Calculated properties

r2SCAN shifted to the HSE06 gap predicts that PuOBr [P4/nmm] has an ordinary refractive index at 589 nm of 2.20 and a nc(589 nm) of 2.02.
r2SCAN+rVV10 gives KNa2AgCl4 (potassium sodium silver chloride) [Cmcm] a ΔE(VB1–VB2) of 0.00 eV.
r²SCAN gives CaIn2As2O7 [R32] a calculated dE_g^dir/d ln V of -0.81 eV and a bulk modulus of elasticity of 45.4 GPa.
r²SCAN predicts that LaRuSi3 [I4mm] has an abs(CQ) for Ru of 29.0 MHz and a highest NQR transition frequency for Ru of 8.69 MHz.
PET-OMAD-S (machine-learned potential) predicts that Sc5SiTe4 [I4/m] (+3% biaxial strain parallel to (001)) has a volume of 24.7 Å³ per atom.
r²SCAN gives intermetallic CaNiAl2 [Cmcm] an electric field gradient Vzz at Ca of -2.84 ×10²¹ V/m², an asymmetry parameter of the electric field gradient at Ca of 0.86, an abs(CQ) for Ca of 2.80 MHz, a highest NQR transition frequency for Ca of 0.552 MHz, an electric field gradient Vzz at Ni of 2.20 ×10²¹ V/m² and an asymmetry parameter of the electric field gradient at Ni of 0.76.
r2SCAN+rVV10 predicts that VOF3 [P2_1/c] has a maximum phonon wavenumber of 1038 1/cm, a frequency of the highest longitudinal optical (LO) mode at the Γ point of 1038 1/cm, an average phonon wavenumber of 374 1/cm, a Debye temperature from the mean phonon frequency of 717 K, a largest phonon band gap of 128 1/cm and a zero-point energy of 69.5 meV atom⁻¹.
r²SCAN gives Tl on InAlAs2(001) a γ_int of 0.666 J/m².
r²SCAN predicts that intermetallic Ba2AuIn3 [Cm] (remark: the magnetic order is undecided) has a net spin moment of 0.05 Bohr magnetons per atom.
r2SCAN+rVV10 with HSE06 band edges gives a Fm-3m Ag(100) contact on Pm-3m SrTiO3(100) (remark: this method failed a lab check: a barrier's change between two metals on one substrate) an n-type Schottky barrier of 0.201 eV and a p-type Schottky barrier of 3.13 eV.
r²SCAN predicts that Li6Gd2UN6 [P-31m] has a shear elastic modulus of 75.7 GPa, a Young modulus of 187 GPa, a ν of 0.24, a D_calc of 6.50 g/cc, a bulk modulus of elasticity of 116 GPa and a universal anisotropic index of 0.72.
r2SCAN+U predicts that KCuHfF7 [Cmcm] has a ΔE_hull of 1 meV atom⁻¹, a D_calc of 5.21 g/cc and a formation enthalpy with spin-orbit coupling of -3.275 eV/atom.